1. tetragonal Na2GeN2 (#139), -0.75% equibiaxial strain in (100): DFT-HSE06 (remark: without LO-TO splitting) highest zone-center phonon frequency 1004 cm⁻¹
2. monoclinic SnGeMnTe4 (#8): DFT-r2SCAN density 6.079 g/cm³, mean distance to the nearest neighbour 2.807 Å, lattice constant a 15.27 Å, lattice constant b 4.061 Å, lattice constant c 7.372 Å, β of the conventional cell 115.2 °